First-principles data

compound & method & remark & n-type SBH [eV] & p-type SBH [eV] \\
\hline
Fm-3m Al(100) on P63/m AcCl3(10-11) & r2SCAN+rVV10 with HSE06 band edges & this method failed a lab check: a barrier's change between two metals on one substrate & 2.00 & 4.27 \\
ZrAl3(001) on top of cubic ZnS(110) & r2SCAN+rVV10 with HSE06 band edges & this method failed a lab check: a barrier's change between two metals on one substrate & 1.22 & 2.18 \\